DFT results

With r2SCAN, we obtain for Ag₂GaAl₃ (space group P2₁/m) an avg. Bader charge (Ag) of -1.10 e, an avg. Bader charge (Ga) of -0.70 e and an avg. Bader charge (Al) of 0.97 e.
Calculations on Ca₂Ag₃ (space group Cmce) with r2SCAN yield an avg. Bader charge (Ca) of 1.36 e and an avg. Bader charge (Ag) of -0.91 e.